Calculated properties

formula, symmetry, case, theory, bulk modulus [GPa]
Sc-Hf-In-Al compound ScHfInAl, #99, -, r2SCAN, 92
scandium rhodium iridium boride Sc2Rh4Ir2B, #139, -, r2SCAN, 233
lanthanum rhodium iridium boride La2Rh3Ir3B4, #10, -, r2SCAN, 225
Ta-V-Ni-Zn compound TaV2Ni6Zn3, #65, -, HSE06, 184
copper molybdenum oxide Cu6MoO8, #200, -, r2SCAN+U, 167
silver manganese indium telluride AgMn2InTe4, #121, -, r2SCAN+rVV10, 43
ZnFe(PO4)2, #11, -, r2SCAN+U, 53
cesium uranium bromide Cs2UBr6, #225, -, r2SCAN+U, 11
Zn2Hg4TeSSe4, #8, 1/1 SL, MACE-MPA-0 (machine-learned potential), 43
calcium gallium phosphide Ca3Ga2P4, #15, -, r2SCAN, 60
La2Pd3AuP4, P-4m2, -, r2SCAN, 125
vanadium palladium carbide V2PdC, #194, -, r2SCAN, 223